Computed values

C12H12N2O2 (C2/c); r2SCAN+rVV10; mean electron effective mass 12.00 electron masses
K2LiNaS2 (C2); LDA; mean electron effective mass 0.29 electron masses
B4P3As (P3m1); rMGGAC; mean electron effective mass 0.34 electron masses
RbTe (P-62m), at 1 GPa; GLLB-SC; mean electron effective mass 0.24 electron masses
ZnRbP (P-6m2); GGA-PBEsol; mean electron effective mass 0.14 electron masses
Al3GaSc2N6 (P3m1); N12; mean electron effective mass 0.49 electron masses
C6H28N6S6Ge2 (P-1); r²SCAN (remark: doubtful); mean electron effective mass 2.33 electron masses
Rb2PbUO6 (Fm-3m); r²SCAN; mean electron effective mass 3.70 electron masses
C8H12CdN10O2 (Cc); r2SCAN+rVV10; mean electron effective mass 9.40 electron masses
PdCs3O2 (Pnnm); r2SCAN+rVV10; mean electron effective mass 7.20 electron masses
CaSnTe2 (P4/mmm); r2SCAN+rVV10; mean electron effective mass 0.16 electron masses
calcite-type indium orthoborate, -2% uniaxial strain along [1-100]; GGA-PBEsol; mean electron effective mass 0.44 electron masses
Ca3SbP (C2/m); r2SCAN+rVV10; mean electron effective mass 1.00 electron masses
PSeCl (C2/m); r2SCAN+rVV10; mean electron effective mass 0.34 electron masses
pyrochlore Sc2Si2O7 (Fd-3m), +2.25% shear strain between [001] and [110]; r²SCAN (remark: doubtful); mean electron effective mass 1.94 electron masses
Rb4ScPu3S8 (R-3m); r2SCAN+rVV10; mean electron effective mass 9.30 electron masses
MgHe2TiF6 (Fm-3m); r2SCAN+D3(BJ) (remark: doubtful); mean electron effective mass 6.18 electron masses
Bi6ZnO16S2 (C2); r²SCAN; mean electron effective mass 0.66 electron masses
Bi2FeAlO6 (R3); r2SCAN+U; mean electron effective mass 8.60 electron masses
YGdO4 (Cm); HSE (remark: doubtful); mean electron effective mass 1.15 electron masses
C19H12BrN3O2 (P-1); r2SCAN+rVV10; mean electron effective mass 43.00 electron masses
perovskite cadmium titanium oxide (Pnma), +1.6% uniaxial strain along [001], other dimensions held; r²SCAN; mean electron effective mass 0.88 electron masses
HfY2Se5 (Pnma); r²SCAN; mean electron effective mass 0.74 electron masses
SnPtS (Pca2_1); HLE17 (remark: doubtful: the gap is so narrow that the bands may be inverted); mean electron effective mass 0.15 electron masses